Simulation summary

r2SCAN gives rhombohedral BaMo₆S₈ (No. 148) a unit-cell volume (hexagonal axes, Z = 3) of 904.9 Å³. r2SCAN predicts that orthorhombic CaHf₅Pd (No. 63) has a unit cell volume (140 atoms) of 3091 Å³ and a volume per atom of 22.08 Å³. r²SCANh predicts that monoclinic Li₅SbO₅ (No. 12) has a cell volume V of 210.5 Å³ and a number of atoms in the cell of 22. LAK gives tetragonal Al₅N₃As₂ (No. 119) a unit-cell volume of 293.0 Å³ and a number of atoms in the cell of 20. optPBE-vdW gives orthorhombic TaNbP₂ (No. 25) a cell volume of 129.3 Å³ and a number of formula units Z of 2. r2SCAN predicts that La4CuGaAs2F2 (P-6m2) has a unit cell volume of 471.6 Å³ and a number of atoms in the cell of 20. PBEsol predicts that monoclinic ZrRuGe₂Si₂ (No. 5) has a volume of the unit cell (Z = 2) of 181.0 Å³ and a volume per atom of 15.08 Å³. PBE predicts that tetragonal LaPtAlO (No. 129) has a cell volume (Z = 2) of 155.8 Å³. HISS predicts that hexagonal Y₃FeAl₅ (No. 189) (remark: not the ground state; doubtful) has a conventional cell volume of 185.5 Å³, a number of formula units Z of 1 and a volume per atom of 20.61 Å³. r²SCAN+U gives ZnFeO2 (C2/m) a volume of the unit cell of 80.32 Å³ and a number of formula units Z of 2. PET-OMAD-S (machine-learned potential) gives tetragonal SrFe₂P₂ (No. 139) a volume of the unit cell of 157.8 Å³ and a number of atoms in the cell of 10. r²SCAN+rVV10 predicts that K2ZnGe2O6 (C2221) has a unit cell volume (44 atoms) of 662.2 Å³ and a volume per atom of 15.05 Å³. SevenNet-0 (machine-learned potential) predicts that cubic Sr₂CrTiO₆ (No. 225) has a unit-cell volume of 474.9 Å³, a number of formula units Z of 4 and a volume per atom of 11.87 Å³. PBEsol predicts that orthorhombic TaNb (No. 65) has a cell volume V of 70.32 Å³ and a number of formula units Z of 2. HSE06 gives InGaZnO4 (R3m) a volume of the unit cell (hexagonal axes, 21 atoms) of 246.0 Å³. r²SCAN+rVV10 gives SrPb2Bi2 (Cmcm) a volume of the unit cell of 650.2 Å³ and a number of formula units Z of 4.